Calculated properties

At the DFT (r2SCAN) level, the (110) surface of SmBS3 [Pna21] (ending in B over 2 S, from the bulk band edges) (remark: 4f levels left out) shows a valence band maximum below the vacuum level of 6.57 eV. At the r2SCAN+rVV10 level, Mg(BF₄)₂ [C2/m, monoclinic] shows a convex hull distance ΔE_hull of 0.0 meV/atom, a cohesive energy Ec of 5.27 eV atom⁻¹ and a ρ of 2.71 g cm⁻³. At the r2SCAN+U level, AmMo(PO4)2 [C2/m] shows an enthalpy of formation of -2.69 eV atom⁻¹. According to r2SCAN+rVV10, BaAl₂As₂ [P2₁/c, monoclinic] has an average volume per atom of 25.8 Å³ per atom. At the DFT (r2SCAN) level, CaZrV₂O₈ [I4̄m2, tetragonal] shows a ratio of bulk to shear moduli (K/G) of 2.60, a longitudinal wave speed cL of 7.48 km s⁻¹, a sound velocity vT (shear mode) of 3.78 km s⁻¹, a mean sound speed of 4.23 km s⁻¹, a Debye temperature of 542 K and a minimum lattice thermal conductivity of 1.5 W/m·K. At the DFT (r2SCAN) level, Sc₄AuAg₂Cd [R3̄m, rhombohedral] (+2% uniaxial strain along [0001]) shows a length of lattice vector a of 4.832 Å, a cell parameter along the c axis of 24.24 Å, a ρ of 7.165 g cm⁻³, an average nearest-neighbour interatomic distance of 2.912 Å, a minimum first-shell coordination distance d_min of Cd of 3.013 Å and a longest center-to-vertex distance in the Cd coordination polyhedron of 3.343 Å. According to DFT (r2SCAN), Ti₂FeCoPt₂Al₂ [P4̄m2, tetragonal] has an unscreened intraband plasma energy of 3.05 eV, a first (lowest) plasmon energy of 17.51 eV, an absorptance averaged over the solar spectrum in the opaque limit of 50 %, a VLT (10 nm film) of 21 %, a spectral width of the indefinite-permittivity range of 0.00 eV and an avg. Im ε_inter for λ from 800 to 2500 nm of 20. According to hybrid DFT (HSE06), ZnCd₅S₄Te₂ [P1, triclinic] has an enthalpy of formation of -0.71 eV atom⁻¹. At the r2SCAN with HSE06 band edges level, Si_Ga in GaPSeS₃ [P1, triclinic] (in the growth that favours it most) shows a defect formation energy at the valence band maximum (q = +1) of -0.68 eV and a defect formation energy at the valence band maximum (q = -1) of 4.29 eV. At the r2SCAN+rVV10 level, BaCeP2 [R-3m] shows a convex hull distance ΔE_hull of 36 meV/atom, a cohesive energy Ec of 4.87 eV atom⁻¹ and a ρ of 4.91 g cm⁻³. According to r2SCAN+U, FrFe(SeO₄)₂ [R3̄, rhombohedral] has a ΔE to next VB (same spin) of 0.00 eV. According to r2SCAN+rVV10 shifted to the HSE06 gap, BaSr₂As₄ [Fdd2, orthorhombic] has a refractive index for 589 nm light polarised parallel to the a-axis of 4.48, a refractive index along the b axis at 589 nm of 3.36 and a refractive index along the c axis at 589 nm of 3.19. According to r2SCAN+rVV10 with HSE06 band edges, Sb on Sc's site in ScSbTe3 [Pnma] (in the growth that favours it most) (remark: further charges may be stable) has a ΔHf (EF = E_VBM + Eg/2) of 0.09 eV. At the rMS-RPBEl level, ScPt₂Ga [P4/mmm, tetragonal] shows an enthalpy of formation of -0.97 eV atom⁻¹. According to GW (G0W0 from r2SCAN), Hf3ZrO8 [I-42m] has a theoretical E_gap of 6.63 eV. At the DFT (r2SCAN) level, HfIrAuZn [I4̄m2, tetragonal] shows a real part of the relative permittivity at 633 nm of 4.4 and an optical dielectric constant (imaginary part, 633 nm) of 26.